Simulation summary

crystal, space group, functional, remark, result
Sr2CrTiO6, C2/m, r2SCAN+U, -, net moment per formula unit 0.00 μB
Pb2CrSe2Te, P3m1, DFT (PBE), another spin order may be lower, magnetic moment per formula unit 3.21 μB
VRh, Cmmm, DFT (PBE), -, total magnetic moment 0.00 μB/formula unit
LuFe2O4, "R-3m, No. 166", vdW-DF2, in its own antiferromagnetic order, net magnetic moment 0.00 μB per formula unit
CdCuMg2O4, "Pmm2, No. 25", hybrid DFT (HSE06), another spin order may be lower, total magnetic moment per formula unit 0.99 μB
K2FeSi3O9, "P-1, No. 2", r2SCAN+U, the magnetic order is undecided, net moment 4.00 μB/formula unit
ScCu4Zn, "F-43m, No. 216", DFT (PBE), -, total magnetic moment per formula unit 0.00 Bohr magnetons
RbIrF7, "P312, No. 149", DFT (r2SCAN), -, total magnetic moment 0.00 μB per formula unit